According to HSE06, the (110) surface of Zn8Se7S [F-43m] (ending in Zn4Se3S over Zn4Se4, from the bulk band edges) has a surface ionization energy of 6.30 eV.

At the HSE06 level, the (001) facet of Sr₂SnVO₆ [P2₁/c, #14] (top layer Sr₂O₂, then 2 O, from the bulk band edges) shows a surface ionization energy of 3.71 eV.